Computed values

| Compound | Space group | Method | Remark | E_f [eV per atom] | expt. |
|---|---|---|---|---|---|
| TaVCS2 | P3m1 | LDA | doubtful: it includes the strain energy of another functional's geometry | -0.97 | - |
| GdScSb | P4/nmm | r2SCAN+rVV10 | - | -1.01 | - |
| Zn3AuIr2Y3 | P-62m | r²SCAN | - | -0.74 | - |
| Zr4YN4 | I4/m | r2SCAN+D3(BJ)-ATM | - | -1.80 | - |
| NbCs2RbO4 | I-42m | r²SCAN | - | -2.31 | - |
| NiTaGe | Pnma | vdW-DF-cx | doubtful: it includes the strain energy of another functional's geometry | -0.43 | - |
| NbSrF6 | C2 | r²SCAN | - | -3.62 | - |
| Pd5Te4 | P321 | r2SCAN+rVV10 | - | -0.32 | - |
| TiGeTe | P4/nmm | r2SCAN+rVV10 | - | -0.65 | - |
| PtTiSi | P-62m | PET-OMat-S (machine-learned potential) | - | -0.95 | - |
| LuRb3P2S8 | P2_1 | r2SCAN+rVV10 | - | -1.24 | - |
| GaDy3O6 | Cmc2_1 | r²SCAN | - | -3.47 | - |
| MgO | F-43m | r²SCAN | - | -2.82 | MgO (Fm-3m): formation enthalpy -601.5 kJ/mol (298.15 K) |
| V2CrNa2Se6 | C2/m | r²SCAN | - | -1.04 | - |
| Ba4P2FBr | P2/m | r²SCAN | - | -2.02 | - |
| HgLi2SiS2Se2 | Fmm2 | LDA | - | -0.84 | - |